Calculated properties

Within r2SCAN meta-GGA, V2AuAl in P4/mmm is found to have a magnetic moment of 0.00 μB per atom.